{"formula": "cubic In₃AlSb₄", "sg": "P-43m", "xc": "r²SCAN+rVV10", "mean linear thermal expansivity at 1000 K [10⁻⁶/K]": 5.6, "mean linear thermal expansivity at 1300 K [10⁻⁶/K]": 5.6}
{"formula": "Ru(10-10) on top of TaN(10-10) (P-62m)", "xc": "r²SCAN+rVV10", "interface separation energy [J m-2]": 4.39, "shortest film–substrate distance [angstrom]": 2.14, "Φ(film) − Φ(substrate) [eV]": 0.302}
{"formula": "tetragonal Sr₃CaSe₄", "sg": "P4/mmm", "case": "electrons as charge carriers", "xc": "r²SCAN+SOC", "peak thermoelectric power factor per relaxation time at 300 K [×10¹⁰ W/(m K² s)]": 10, "peak thermoelectric power factor per relaxation time at 600 K [×10¹⁰ W/(m K² s)]": 28, "peak thermoelectric power factor per relaxation time at 900 K [×10¹⁰ W/(m K² s)]": 49}
{"formula": "tetragonal Sc₃Ir₂Sn", "sg": "P4/mmm", "xc": "DFT-r2SCAN", "first-neighbor distance r(Sc–Ir) [angstrom]": 2.76, "dNN(Sn–Sn) [angstrom]": 3.14}
{"formula": "orthorhombic Mg₃MoN₄", "sg": "Pmn2₁", "case": "magnesium vacancy (V_{Mg}), 2a site (0, 0.16, 0), in equilibrium with the host's decomposition products", "xc": "r²SCAN with HSE06 band edges", "remark": "further charges may be stable", "formation energy with the Fermi level at midgap [eV]": 4.30}
{"formula": "Ca3Pd2Sn3", "sg": "C2/m", "case": "(010) surface, 11.5 Å film", "xc": "DFT-r2SCAN", "density of states N(E) averaged over approximately EF ± 0.2 eV [states/eV per atom]": 0.550}
{"formula": "NbTiSi", "sg": "Fmmm", "xc": "SOGGA", "average volume per atom [Å³/atom]": 15}
{"formula": "orthorhombic Ag₂SnTe₂Se", "sg": "Cmc2₁", "case": "antimony-on-tin substitution (Sb_{Sn}), in the growth regime where the defect forms most readily", "xc": "r²SCAN+rVV10 with HSE06 band edges", "E_form at the VBM (q = -1) [eV]": 0.77}
{"formula": "Y3ScSb4", "sg": "P2/c", "xc": "r²SCAN+rVV10", "density of states at the Fermi level with spin-orbit coupling [per eV per atom]": 0.13}
{"formula": "hexagonal AgAu₃Zn₅", "sg": "P6₃/mcm", "xc": "DFT-r2SCAN", "electric field gradient Vzz at Ag [×10²¹ V/m²]": -5.66, "quadrupole asymmetry parameter for silver": 0.00}
{"formula": "tetragonal Ca₂ScTaO₆", "sg": "P4/mmm", "xc": "SevenNet-0 (machine-learned potential)", "remark": "without LO-TO splitting", "maximum zone-center phonon frequency (no LO-TO splitting) [cm⁻¹]": 867}
{"formula": "Rb2CeBiSe4", "sg": "P2/m", "xc": "r²SCAN+rVV10", "energy above the hull (EAH) [meV/atom]": 0.0, "cohesive energy Ec [eV per atom]": 3.89, "volumetric mass density [g/cm3]": 5.38}